Compound; Method; Remark; Valence band edge offset [eV]; ΔECB [eV]
Al4AsSb3 on +1%-strained GaIn3As4 (cation first); HSE06 with PBE spin-orbit shift and PBE potential alignment; positive if it keeps its carrier in the second material; -0.0682; 0.950